Computed values

| compound | symmetry | method | net magnetic moment μ [Bohr magnetons per atom] |
|---|---|---|---|
| InO3Ta | No. 148 | r2SCAN+U | 0.00 |
| BiLiS2 | No. 166 | r2SCAN+rVV10 | 0.00 |
| CsPd6B2 | P-31m | DFT-r2SCAN | 0.00 |
| KLiS | No. 129 | r2SCAN+rVV10 | 0.00 |